First-principles data

Within r2SCAN, CdBa2B6O12 (R-3) is found to have a barium phonon band centre of 97 cm⁻¹, a cadmium phonon band centre of 127 cm⁻¹, a boron phonon band centre of 907 cm⁻¹ and an oxygen phonon band centre of 515 cm⁻¹.
Within r2SCAN+rVV10, ordered AgTe0.5S0.5 (Cmc2_1) is found to have a silver phonon band centre of 78 cm⁻¹, a tellurium phonon band centre of 105 cm⁻¹ and a sulfur phonon band centre of 219 cm⁻¹.
Y3CrO6 (R-3) was studied in r2SCAN+U, where its yttrium phonon band centre equals 203 cm⁻¹, its chromium phonon band centre equals 304 cm⁻¹ and its oxygen phonon band centre equals 419 cm⁻¹.
RuBiO4 (Pc) was studied in r2SCAN, where its bismuth phonon band centre equals 95 cm⁻¹, its ruthenium phonon band centre equals 252 cm⁻¹ and its oxygen phonon band centre equals 395 cm⁻¹.
Within r2SCAN+U, U3NiO10 (P-1) is found to have a nickel phonon band centre of 208 cm⁻¹, a uranium phonon band centre of 161 cm⁻¹ and an oxygen phonon band centre of 382 cm⁻¹.
potassium silicide (KSi) (I4_1/acd) was studied in r2SCAN, where its potassium phonon band centre equals 101 cm⁻¹ and its silicon phonon band centre equals 234 cm⁻¹.
GaPtO4 (I4_1md) was studied in r2SCAN, where its phonon band center equals 405 cm⁻¹, its Debye temperature from the mean lattice vibrational frequency equals 777 K, its largest gap in the vibrational density of states (VDOS) equals 112 cm⁻¹, its ZPE equals 75.4 meV per atom and its constant-volume specific heat capacity at 298 K equals 0.327 J/(g K).
Within r2SCAN, Mg2Cr3TiS8 (R-3m) is found to have a magnesium phonon band centre of 263 cm⁻¹, a chromium phonon band centre of 226 cm⁻¹, a titanium phonon band centre of 209 cm⁻¹ and a sulfur phonon band centre of 258 cm⁻¹.
Within r2SCAN+U, WMgF6 (R-3) is found to have a magnesium phonon band centre of 341 cm⁻¹, a tungsten phonon band centre of 178 cm⁻¹ and a fluorine phonon band centre of 292 cm⁻¹.
Within r2SCAN+U, MoCr2SiO6 (P1) is found to have a chromium phonon band centre of 278 cm⁻¹, a molybdenum phonon band centre of 222 cm⁻¹, a silicon phonon band centre of 468 cm⁻¹ and an oxygen phonon band centre of 495 cm⁻¹.
Ba2BiSbO6 (R-3) was studied in r2SCAN, where its barium phonon band centre equals 94 cm⁻¹, its bismuth phonon band centre equals 111 cm⁻¹, its antimony phonon band centre equals 238 cm⁻¹ and its oxygen phonon band centre equals 339 cm⁻¹.
Within r2SCAN+rVV10, CsGdZnSe3 (Cmcm) is found to have a cesium phonon band centre of 57 cm⁻¹, a gadolinium phonon band centre of 104 cm⁻¹, a zinc phonon band centre of 140 cm⁻¹ and a selenium phonon band centre of 137 cm⁻¹.
Na2TeBr6 (R-3) was studied in r2SCAN+rVV10, where its sodium phonon band centre equals 148 cm⁻¹, its tellurium phonon band centre equals 136 cm⁻¹ and its bromine phonon band centre equals 94 cm⁻¹.
Within r2SCAN, GaCa2SbO6 (P2_1/c) is found to have a calcium phonon band centre of 221 cm⁻¹, a gallium phonon band centre of 225 cm⁻¹, an antimony phonon band centre of 250 cm⁻¹ and an oxygen phonon band centre of 431 cm⁻¹.
Within r2SCAN, K6Si2O7 (P2_1/c) is found to have a potassium phonon band centre of 137 cm⁻¹, a silicon phonon band centre of 576 cm⁻¹ and an oxygen phonon band centre of 422 cm⁻¹.
SnRbIO6 (P6_322) was studied in r2SCAN, where its rubidium phonon band centre equals 80 cm⁻¹, its tin phonon band centre equals 204 cm⁻¹, its iodine phonon band centre equals 270 cm⁻¹ and its oxygen phonon band centre equals 462 cm⁻¹.
NiZnMgF6 (P-31c) was studied in r2SCAN+U, where its magnesium phonon band centre equals 352 cm⁻¹, its zinc phonon band centre equals 193 cm⁻¹, its nickel phonon band centre equals 224 cm⁻¹ and its fluorine phonon band centre equals 311 cm⁻¹.
Within r2SCAN+rVV10, Ge2SiSe4 (P21/c) is found to have a germanium phonon band centre of 118 cm⁻¹, a silicon phonon band centre of 366 cm⁻¹ and a selenium phonon band centre of 135 cm⁻¹.
C14H26CoO6 (P-1) was studied in r2SCAN+rVV10, where its cobalt phonon band centre equals 211 cm⁻¹, its hydrogen phonon band centre equals 1643 cm⁻¹, its carbon phonon band centre equals 806 cm⁻¹ and its oxygen phonon band centre equals 494 cm⁻¹.
Sr2OI2 (Ibam) was studied in r2SCAN+rVV10, where its strontium phonon band centre equals 119 cm⁻¹, its oxygen phonon band centre equals 349 cm⁻¹ and its iodine phonon band centre equals 68 cm⁻¹.
Ni2MgO4 (I4_1/a) was studied in r2SCAN+U, where its magnesium phonon band centre equals 344 cm⁻¹, its nickel phonon band centre equals 309 cm⁻¹ and its oxygen phonon band centre equals 468 cm⁻¹.
β-Bi2Pd was studied in r2SCAN+rVV10, where its palladium phonon band centre equals 80 cm⁻¹ and its bismuth phonon band centre equals 66 cm⁻¹.
Within r2SCAN, LiCuO2 (C2/m) is found to have a lithium phonon band centre of 320 cm⁻¹, a copper phonon band centre of 283 cm⁻¹ and an oxygen phonon band centre of 445 cm⁻¹.
Within r2SCAN+rVV10, Th2NaRb3S6 (C2/m) is found to have a rubidium phonon band centre of 81 cm⁻¹, a sodium phonon band centre of 134 cm⁻¹, a thorium phonon band centre of 102 cm⁻¹ and a sulfur phonon band centre of 204 cm⁻¹.
IrSnS (P2_1/c) was studied in r2SCAN, where its tin phonon band centre equals 159 cm⁻¹, its iridium phonon band centre equals 135 cm⁻¹ and its sulfur phonon band centre equals 280 cm⁻¹.
Tb3FeAlS7 (P63) was studied in r2SCAN, where its terbium phonon band centre equals 99 cm⁻¹, its iron phonon band centre equals 136 cm⁻¹, its aluminum phonon band centre equals 343 cm⁻¹ and its sulfur phonon band centre equals 244 cm⁻¹.
Within r2SCAN+rVV10, Mg2CdSe3 (Cc) is found to have a magnesium phonon band centre of 251 cm⁻¹, a cadmium phonon band centre of 100 cm⁻¹ and a selenium phonon band centre of 140 cm⁻¹.
Bi2NiInO6 (Pc) was studied in r2SCAN+U, where its bismuth phonon band centre equals 107 cm⁻¹, its nickel phonon band centre equals 211 cm⁻¹, its indium phonon band centre equals 170 cm⁻¹ and its oxygen phonon band centre equals 359 cm⁻¹.
Within r2SCAN, Ni2Ta4N (Fd-3m) is found to have a tantalum phonon band centre of 143 cm⁻¹, a nickel phonon band centre of 202 cm⁻¹ and a nitrogen phonon band centre of 574 cm⁻¹.
PbGaO4B (Pnma) was studied in r2SCAN, where its lead phonon band centre equals 91 cm⁻¹, its gallium phonon band centre equals 228 cm⁻¹, its boron phonon band centre equals 892 cm⁻¹ and its oxygen phonon band centre equals 494 cm⁻¹.
Within r2SCAN+U, Mn2Zn4K2Si4O15 (Imm2) is found to have a potassium phonon band centre of 134 cm⁻¹, a zinc phonon band centre of 186 cm⁻¹, a manganese phonon band centre of 208 cm⁻¹, a silicon phonon band centre of 587 cm⁻¹ and an oxygen phonon band centre of 479 cm⁻¹.
Within r2SCAN, ordered Ga0.25Al0.75N (Cm) is found to have a gallium phonon band centre of 247 cm⁻¹, an aluminum phonon band centre of 434 cm⁻¹ and a nitrogen phonon band centre of 619 cm⁻¹.